Simulation summary

[hybrid DFT (HSE06)] MgZnSe2 [R3m], Mg vacancy (remark: further charges may be stable): transition level above valence band (+2/0) = 0.68 eV, transition level below conduction band (+2/0) = 2.08 eV, transition level above valence band (0/-1) = 1.09 eV, transition level below conduction band (0/-1) = 1.67 eV, transition level above valence band (-1/-2) = 1.21 eV, transition level below conduction band (-1/-2) = 1.56 eV
[r²SCAN with HSE06 band edges] ordered Na0.5Li0.5BNH5 [P-1], carbon-on-nitrogen substitution (C_N), Wyckoff 2i, at 0.49 0.22 0.12 in direct coordinates: transition level above valence band (+1/0) = 3.23 eV, transition level below conduction band (+1/0) = 2.33 eV, transition level above valence band (0/-1) = 3.75 eV, transition level below conduction band (0/-1) = 1.81 eV
[hybrid DFT (HSE06)] Ca2PdO4 [Pbam], neodymium-on-calcium substitution (Nd_Ca) (remark: further charges may be stable; 4f levels left out): transition level above valence band (+1/0) = 1.68 eV, transition level below conduction band (+1/0) = 0.76 eV
[r²SCAN with HSE06 band edges] ZnO (zinc oxide) [F-43m], fluorine-on-oxygen substitution (F_O) (remark: further charges may be stable): transition level above valence band (+1/0) = 2.37 eV, transition level below conduction band (+1/0) = 0.03 eV
[r²SCAN with HSE06 band edges] karrooite (magnesium dititanate) [Cmcm], interstitial oxygen (O_i) (remark: further charges may be stable): transition level above valence band (0/-2) = 3.01 eV, transition level below conduction band (0/-2) = 1.47 eV
[hybrid DFT (HSE06)] ZnSc2O4 spinel, hydrogen interstitial (H_i): transition level above valence band (+1/-1) = 4.17 eV, transition level below conduction band (+1/-1) = 0.71 eV
[hybrid DFT (HSE06)] SbPS4 (antimony thiophosphate) [P-1], antisite antimony on the sulfur sublattice (Sb_S), Wyckoff 2i, at 0.2 0.87 0.75 in direct coordinates: transition level above valence band (+1/0) = 1.22 eV, transition level below conduction band (+1/0) = 1.53 eV, transition level above valence band (0/-1) = 1.22 eV, transition level below conduction band (0/-1) = 1.53 eV
[hybrid DFT (HSE06)] beta-gallium oxide [C2/m], sulfur–aluminum defect pair (S_O–Al_Ga) (remark: Al_Ga–S_O(+6) can rearrange into a lower defect; Al_Ga–S_O(+6) may not be converged; the host may rearrange around Al_Ga–S_O(+4); the host may rearrange around Al_Ga–S_O(+6)): transition level above valence band (+6/+4) = 0.50 eV, transition level below conduction band (+6/+4) = 3.68 eV